compound  symmetry  case  method  remark  heat of formation [eV/atom]  experimental value
BaLa4Co5O15  P-1, triclinic  -  r2SCAN+U  -  -2.41  -
Ba2SiSSe3  P21/m, monoclinic  -  OFR2  doubtful: it includes the strain energy of another functional's geometry  -1.61  -
SiP  C2/m  -  r2SCAN+rVV10  -  -0.17  SiP (Cmc21): formation enthalpy = -62 kJ/mol (298 K, relative to white phosphorus)
MnPt7Si2  I4/mmm  -  SCAN  -  -0.78  -
Cu4MgGa2Al2O4(AsO4)4  P1, triclinic  -  r2SCAN+U  -  -1.76  -
SiZr2TiO8  Cmm2, orthorhombic  -  MACE-MPA-0 (machine-learned potential)  -  -3.14  -
half-Heusler TiRhSb  F-43m  -  r2SCAN  -  -0.94  -
HfNbSnS6  Cm, monoclinic  -  r2SCAN+D3(BJ)  doubtful: it includes the strain energy of another functional's geometry  -1.20  -
Cs2La3Ga5Si4  C2/m, monoclinic  -  r2SCAN+rVV10  -  -0.52  -
NbS2  R3m, rhombohedral  -  r2SCAN+rVV10  -  -1.20  NbS2 (phase not stated): formation enthalpy = -356 kJ/mol (298.15 K)
NiSi0.75Ge0.25  Pnma  random alloy  r2SCAN  -  -0.41  -
NbMoSi  P-62m  -  BEEF-vdW  -  -0.56  -
Ag5ScSe4  C2/m  -  r2SCAN  -  -0.53  -
AgCuIn2Se4  I-4, tetragonal  -  r2SCAN+rVV10  -  -0.51  -
Ba4Ni  Fdd2, orthorhombic  -  MACE-MPA-0 (machine-learned potential)  -  0.00  -
SrCa2MgO4  Cmmm, orthorhombic  -  RPA@r2SCAN  -  -3.03  -
wurtzite CdSe  P63mc  -  r2SCAN+D4  -  -0.75  formation enthalpy = -142.6 kJ/mol (α, 298.15 K, Knudsen/torsion effusion)
Sr3CeTh2As6  C2/m, monoclinic  -  r2SCAN+rVV10  -  -1.58  -
KCuNpS3  Cmcm, orthorhombic  -  r2SCAN  -  -1.55  -
Cs2GeI2Br2  I4/mmm  -  r2SCAN+rVV10  -  -1.28  -
Ru5Cu3  Amm2, orthorhombic  -  HSE06  -  0.35  -
InxRu1−xSb (x = 0.867)  F-43m, cubic  random-alloy phase  r2SCAN+rVV10  -  -0.07  -
ordered CuIn0.5Al0.5Se0.5S1.5  P1, triclinic  -  r2SCAN  -  -0.76  -
HfSn4S7Se3  P3m1, trigonal  -  r2SCAN+rVV10  -  -0.77  -